First-principles data

compound	space group	system	method	remark	result
Na2S·5H2O	Cmcm	hole-type charge carriers	r2SCAN + spin-orbit coupling	The holes are so heavy that they may hop rather than move in bands, which the calculation assumes	Seebeck coefficient S at T = 600 K and doping concentration 1e+18 cm⁻³ 824 uV/K; Seebeck coefficient S at T = 600 K and doping concentration 1e+19 cm⁻³ 626 uV/K; Seebeck coefficient S at T = 600 K and doping concentration 1e+20 cm⁻³ 427 uV/K; Seebeck coefficient S at T = 600 K and doping concentration 1e+21 cm⁻³ 228 uV/K
Mg2CdZnSe4	I-42m	holes	r2SCAN + spin-orbit coupling	-	Seebeck coefficient S at T = 600 K and doping concentration 1e+18 cm⁻³ 659 uV/K; Seebeck coefficient S at T = 600 K and doping concentration 1e+19 cm⁻³ 461 uV/K; Seebeck coefficient S at T = 600 K and doping concentration 1e+20 cm⁻³ 269 uV/K; Seebeck coefficient S at T = 600 K and doping concentration 1e+21 cm⁻³ 115 uV/K
Li2CaTa2O7	Cmcm	conduction-band electrons	r2SCAN + spin-orbit coupling	-	Seebeck coefficient S at T = 600 K and doping concentration 1e+18 cm⁻³ -602 uV/K; Seebeck coefficient S at T = 600 K and doping concentration 1e+19 cm⁻³ -404 uV/K; Seebeck coefficient S at T = 600 K and doping concentration 1e+20 cm⁻³ -211 uV/K; Seebeck coefficient S at T = 600 K and doping concentration 1e+21 cm⁻³ -50 uV/K
MgV2O6	C2/c	electrons	r2SCAN + spin-orbit coupling	The electrons are so heavy that they may hop rather than move in bands, which the calculation assumes	Seebeck coefficient S at T = 600 K and doping concentration 1e+18 cm⁻³ -830 uV/K; Seebeck coefficient S at T = 600 K and doping concentration 1e+19 cm⁻³ -632 uV/K; Seebeck coefficient S at T = 600 K and doping concentration 1e+20 cm⁻³ -433 uV/K; Seebeck coefficient S at T = 600 K and doping concentration 1e+21 cm⁻³ -235 uV/K
ullmannite-type IrSbS	-	hole-type charge carriers	HSE06 + spin-orbit coupling	-	Seebeck coefficient S at T = 600 K and doping concentration 1e+18 cm⁻³ 638 uV/K; Seebeck coefficient S at T = 600 K and doping concentration 1e+19 cm⁻³ 440 uV/K; Seebeck coefficient S at T = 600 K and doping concentration 1e+20 cm⁻³ 248 uV/K; Seebeck coefficient S at T = 600 K and doping concentration 1e+21 cm⁻³ 92 uV/K
SrZnCl4	I41/a	electrons	HSE06 + spin-orbit coupling	-	Seebeck coefficient S at T = 600 K and doping concentration 1e+18 cm⁻³ -475 uV/K; Seebeck coefficient S at T = 600 K and doping concentration 1e+19 cm⁻³ -281 uV/K; Seebeck coefficient S at T = 600 K and doping concentration 1e+20 cm⁻³ -130 uV/K; Seebeck coefficient S at T = 600 K and doping concentration 1e+21 cm⁻³ -83 uV/K
C16H16CdN6O8	P-1	hole-type charge carriers	HSE06 + spin-orbit coupling	-	Seebeck coefficient S at T = 600 K and doping concentration 1e+18 cm⁻³ 724 uV/K; Seebeck coefficient S at T = 600 K and doping concentration 1e+19 cm⁻³ 526 uV/K; Seebeck coefficient S at T = 600 K and doping concentration 1e+20 cm⁻³ 326 uV/K; Seebeck coefficient S at T = 600 K and doping concentration 1e+21 cm⁻³ 112 uV/K
CaPt3O6	Cmmm	conduction-band electrons	HSE06 + spin-orbit coupling	-	Seebeck coefficient S at T = 600 K and doping concentration 1e+18 cm⁻³ -720 uV/K; Seebeck coefficient S at T = 600 K and doping concentration 1e+19 cm⁻³ -526 uV/K; Seebeck coefficient S at T = 600 K and doping concentration 1e+20 cm⁻³ -331 uV/K; Seebeck coefficient S at T = 600 K and doping concentration 1e+21 cm⁻³ -155 uV/K
Mg5ZnN4	Pmmn	hole-type charge carriers	r2SCAN + spin-orbit coupling	-	Seebeck coefficient S at T = 600 K and doping concentration 1e+18 cm⁻³ 739 uV/K; Seebeck coefficient S at T = 600 K and doping concentration 1e+19 cm⁻³ 541 uV/K; Seebeck coefficient S at T = 600 K and doping concentration 1e+20 cm⁻³ 343 uV/K; Seebeck coefficient S at T = 600 K and doping concentration 1e+21 cm⁻³ 150 uV/K
BeCdSi2P4	I-4	holes	r2SCAN + spin-orbit coupling	-	Seebeck coefficient S at T = 600 K and doping concentration 1e+18 cm⁻³ 648 uV/K; Seebeck coefficient S at T = 600 K and doping concentration 1e+19 cm⁻³ 452 uV/K; Seebeck coefficient S at T = 600 K and doping concentration 1e+20 cm⁻³ 266 uV/K; Seebeck coefficient S at T = 600 K and doping concentration 1e+21 cm⁻³ 131 uV/K
SrZr(BO3)2	R-3	hole-type charge carriers	HSE06 + spin-orbit coupling	-	Seebeck coefficient S at T = 600 K and doping concentration 1e+18 cm⁻³ 788 uV/K; Seebeck coefficient S at T = 600 K and doping concentration 1e+19 cm⁻³ 590 uV/K; Seebeck coefficient S at T = 600 K and doping concentration 1e+20 cm⁻³ 392 uV/K; Seebeck coefficient S at T = 600 K and doping concentration 1e+21 cm⁻³ 199 uV/K
ZrSiO4	I41/amd	electrons	r2SCAN + spin-orbit coupling	-	Seebeck coefficient S at T = 600 K and doping concentration 1e+18 cm⁻³ -840 uV/K; Seebeck coefficient S at T = 600 K and doping concentration 1e+19 cm⁻³ -642 uV/K; Seebeck coefficient S at T = 600 K and doping concentration 1e+20 cm⁻³ -443 uV/K; Seebeck coefficient S at T = 600 K and doping concentration 1e+21 cm⁻³ -245 uV/K
ZrTi2N4	Cmcm	hole-type charge carriers	HSE06 + spin-orbit coupling	-	Seebeck coefficient S at T = 600 K and doping concentration 1e+18 cm⁻³ -6 uV/K; Seebeck coefficient S at T = 600 K and doping concentration 1e+19 cm⁻³ -4 uV/K; Seebeck coefficient S at T = 600 K and doping concentration 1e+20 cm⁻³ 19 uV/K; Seebeck coefficient S at T = 600 K and doping concentration 1e+21 cm⁻³ 60 uV/K
ZnIn2Se3S	P1	holes	r2SCAN + spin-orbit coupling	-	Seebeck coefficient S at T = 600 K and doping concentration 1e+18 cm⁻³ 625 uV/K; Seebeck coefficient S at T = 600 K and doping concentration 1e+19 cm⁻³ 429 uV/K; Seebeck coefficient S at T = 600 K and doping concentration 1e+20 cm⁻³ 249 uV/K; Seebeck coefficient S at T = 600 K and doping concentration 1e+21 cm⁻³ 109 uV/K
LiSrBS3	Pnma	hole-type charge carriers	r2SCAN + spin-orbit coupling	-	Seebeck coefficient S at T = 600 K and doping concentration 1e+18 cm⁻³ 755 uV/K; Seebeck coefficient S at T = 600 K and doping concentration 1e+19 cm⁻³ 557 uV/K; Seebeck coefficient S at T = 600 K and doping concentration 1e+20 cm⁻³ 359 uV/K; Seebeck coefficient S at T = 600 K and doping concentration 1e+21 cm⁻³ 164 uV/K
Mg2TeSe	P3m1	hole-type charge carriers	HSE06 + spin-orbit coupling	-	Seebeck coefficient S at T = 600 K and doping concentration 1e+18 cm⁻³ 569 uV/K; Seebeck coefficient S at T = 600 K and doping concentration 1e+19 cm⁻³ 372 uV/K; Seebeck coefficient S at T = 600 K and doping concentration 1e+20 cm⁻³ 180 uV/K; Seebeck coefficient S at T = 600 K and doping concentration 1e+21 cm⁻³ 53 uV/K
Cd2TeSe	P3m1	holes	r2SCAN + spin-orbit coupling	The undoped crystal's own electrons and holes change the coefficient by 10 μV/K or more up to 10¹⁸ per cm³ at 600 K and up to 10¹⁹ at 900 K, and the second set's often at heavier doping and lower temperature too. Those values, of which some even have their sign reversed, hang on the gap, and on giving electrons and holes the same relaxation time. r2SCAN usually makes a gap too narrow. HSE06 gives these bands a gap of 0.78 eV	Seebeck coefficient S at T = 600 K and doping concentration 1e+18 cm⁻³ 441 uV/K; Seebeck coefficient S at T = 600 K and doping concentration 1e+19 cm⁻³ 318 uV/K; Seebeck coefficient S at T = 600 K and doping concentration 1e+20 cm⁻³ 151 uV/K; Seebeck coefficient S at T = 600 K and doping concentration 1e+21 cm⁻³ 53 uV/K
In7Te10	R32	conduction-band electrons	HSE06	-	Seebeck coefficient S at T = 600 K and doping concentration 1e+18 cm⁻³ -644 uV/K; Seebeck coefficient S at T = 600 K and doping concentration 1e+19 cm⁻³ -448 uV/K; Seebeck coefficient S at T = 600 K and doping concentration 1e+20 cm⁻³ -260 uV/K; Seebeck coefficient S at T = 600 K and doping concentration 1e+21 cm⁻³ -81 uV/K
kesterite-type Cu2ZnGeSe4	-	hole-type charge carriers	r2SCAN + spin-orbit coupling	The undoped crystal's own electrons and holes change the coefficient by 10 μV/K or more up to 10¹⁹ per cm³ at 600 K and up to 10²⁰ at 900 K, and the second set's often at heavier doping and lower temperature too. Those values, of which some even have their sign reversed, hang on the gap, and on giving electrons and holes the same relaxation time. r2SCAN usually makes a gap too narrow. HSE06 gives these bands a gap of 0.99 eV	Seebeck coefficient S at T = 600 K and doping concentration 1e+18 cm⁻³ -43 uV/K; Seebeck coefficient S at T = 600 K and doping concentration 1e+19 cm⁻³ 398 uV/K; Seebeck coefficient S at T = 600 K and doping concentration 1e+20 cm⁻³ 257 uV/K; Seebeck coefficient S at T = 600 K and doping concentration 1e+21 cm⁻³ 116 uV/K
Mo3Al8	C2/m	electrons	r2SCAN + spin-orbit coupling	The undoped crystal's own electrons and holes change the coefficient by 10 μV/K or more up to 10²⁰ per cm³ at 300 K, up to 10²⁰ at 600 K and up to 10²⁰ at 900 K, and the second set's often at heavier doping and lower temperature too. Those values hang on the overlap, and on giving electrons and holes the same relaxation time. HSE06 gives these bands a gap of 0.18 eV	Seebeck coefficient S at T = 600 K and doping concentration 1e+18 cm⁻³ -45 uV/K; Seebeck coefficient S at T = 600 K and doping concentration 1e+19 cm⁻³ -48 uV/K; Seebeck coefficient S at T = 600 K and doping concentration 1e+20 cm⁻³ -71 uV/K; Seebeck coefficient S at T = 600 K and doping concentration 1e+21 cm⁻³ -43 uV/K
Cs3TbF6	Fm-3m	conduction-band electrons	HSE06	-	Seebeck coefficient S at T = 600 K and doping concentration 1e+18 cm⁻³ -489 uV/K; Seebeck coefficient S at T = 600 K and doping concentration 1e+19 cm⁻³ -293 uV/K; Seebeck coefficient S at T = 600 K and doping concentration 1e+20 cm⁻³ -120 uV/K
Cu2O	Cmcm	conduction-band electrons	HSE06 + spin-orbit coupling	-	Seebeck coefficient S at T = 600 K and doping concentration 1e+18 cm⁻³ -603 uV/K; Seebeck coefficient S at T = 600 K and doping concentration 1e+19 cm⁻³ -406 uV/K; Seebeck coefficient S at T = 600 K and doping concentration 1e+20 cm⁻³ -213 uV/K; Seebeck coefficient S at T = 600 K and doping concentration 1e+21 cm⁻³ -63 uV/K
Ba4BiInO8	Cmmm	hole-type charge carriers	HSE06 + spin-orbit coupling	-	Seebeck coefficient S at T = 600 K and doping concentration 1e+18 cm⁻³ 705 uV/K; Seebeck coefficient S at T = 600 K and doping concentration 1e+19 cm⁻³ 507 uV/K; Seebeck coefficient S at T = 600 K and doping concentration 1e+20 cm⁻³ 310 uV/K; Seebeck coefficient S at T = 600 K and doping concentration 1e+21 cm⁻³ 126 uV/K
Ga4GeSb2Se	I-42m	hole-type charge carriers	r2SCAN + spin-orbit coupling	The undoped crystal's own electrons and holes change the coefficient by 10 μV/K or more up to 10¹⁹ per cm³ at 600 K and up to 10¹⁹ at 900 K, and the second set's often at heavier doping and lower temperature too. Those values, of which some even have their sign reversed, hang on the gap, and on giving electrons and holes the same relaxation time. r2SCAN usually makes a gap too narrow. HSE06 gives these bands a gap of 0.58 eV	Seebeck coefficient S at T = 600 K and doping concentration 1e+18 cm⁻³ -37 uV/K; Seebeck coefficient S at T = 600 K and doping concentration 1e+19 cm⁻³ 299 uV/K; Seebeck coefficient S at T = 600 K and doping concentration 1e+20 cm⁻³ 168 uV/K; Seebeck coefficient S at T = 600 K and doping concentration 1e+21 cm⁻³ 69 uV/K